Computed values

Compound, Space group, Functional, Result
trigonal BaEuZn2O2Se2, No. 156, r2SCAN, EFG Vzz (Ba) 9.82 ×10²¹ V/m²; asymmetry parameter of the electric field gradient at Ba 0.00; Ba quadrupolar coupling constant CQ (absolute value) 56.0 MHz; max. NQR freq. (Ba) 28.0 MHz; EFG Vzz (Eu) 19.4 ×10²¹ V/m²; asymmetry parameter of the electric field gradient at Eu 0.00
orthorhombic CaYCuAu, No. 38, r2SCAN, EFG Vzz (Ca) -0.91 ×10²¹ V/m²; asymmetry parameter of the electric field gradient at Ca 0.48; Ca quadrupolar coupling constant CQ (absolute value) 0.899 MHz; max. NQR freq. (Ca) 0.188 MHz; EFG Vzz (Y) -1.57 ×10²¹ V/m²; asymmetry parameter of the electric field gradient at Y 0.51
rhombohedral CuCrS2, No. 160, r2SCAN, EFG Vzz (Cu) -4.41 ×10²¹ V/m²; asymmetry parameter of the electric field gradient at Cu 0.00; Cu quadrupolar coupling constant CQ (absolute value) 23.5 MHz; max. NQR freq. (Cu) 11.7 MHz; EFG Vzz (Cr) 0.058 ×10²¹ V/m²; asymmetry parameter of the electric field gradient at Cr 0.00
MnAu2Zn2, C2/m, r2SCAN, EFG Vzz (Mn) 4.33 ×10²¹ V/m²; asymmetry parameter of the electric field gradient at Mn 0.11; Mn quadrupolar coupling constant CQ (absolute value) 34.6 MHz; max. NQR freq. (Mn) 10.3 MHz; EFG Vzz (Zn) -2.05 ×10²¹ V/m²; asymmetry parameter of the electric field gradient at Zn 0.03
monoclinic KLiMgS2, No. 12, r2SCAN, EFG Vzz (K) -2.18 ×10²¹ V/m²; asymmetry parameter of the electric field gradient at K 0.12; K quadrupolar coupling constant CQ (absolute value) 3.17 MHz; max. NQR freq. (K) 1.59 MHz; EFG Vzz (Li) 0.026 ×10²¹ V/m²; asymmetry parameter of the electric field gradient at Li 0.04
rhombohedral ordered Mg0.5Zn0.5Se0.5S0.5, No. 160, r2SCAN, EFG Vzz (Mg) 0.39 ×10²¹ V/m²; asymmetry parameter of the electric field gradient at Mg 0.00; Mg quadrupolar coupling constant CQ (absolute value) 1.89 MHz; max. NQR freq. (Mg) 0.567 MHz; EFG Vzz (Zn) -0.85 ×10²¹ V/m²; asymmetry parameter of the electric field gradient at Zn 0.00
Sr3CoNbO7, I41cd, r2SCAN+U, EFG Vzz (Co) 9.10 ×10²¹ V/m²; asymmetry parameter of the electric field gradient at Co 0.24; Co quadrupolar coupling constant CQ (absolute value) 92.4 MHz; max. NQR freq. (Co) 19.7 MHz; EFG Vzz (Nb) -7.21 ×10²¹ V/m²; asymmetry parameter of the electric field gradient at Nb 0.01
orthorhombic Li3TiF8, No. 63, r2SCAN, EFG Vzz (Ti) 1.11 ×10²¹ V/m²; asymmetry parameter of the electric field gradient at Ti 0.01; Ti quadrupolar coupling constant CQ (absolute value) 6.61 MHz; max. NQR freq. (Ti) 1.42 MHz